Computed values

We ran r2SCAN+U+rVV10 on CsMnI2Cl (No. 123) and found that its electron effective mass is 0.30 m0.
We ran r2SCAN+D3(BJ) on AlGaTe3 (No. 11) and found that its electron effective mass is 0.28 m0.
When CeGaO3 (No. 62) is calculated with r2SCAN+U, the electron effective mass is 45.00 m0.
We ran rVV10 on Li2HfCl6 (No. 148) (remark: doubtful) and found that its electron effective mass is 3.07 m0.
We ran PBEsol on Mg5Hg2S6Se (No. 44) and found that its electron effective mass is 0.21 m0.
When Be2Mg2STe3 (No. 25) is calculated with r2SCAN, the electron effective mass is 0.38 m0.
When Ca2SiSe4 (No. 11) is calculated with r2SCAN+rVV10, the electron effective mass is 0.60 m0.
We ran r2SCAN+rVV10 on ordered Cs0.6Rb0.4Br (No. 12) and found that its electron effective mass is 0.39 m0.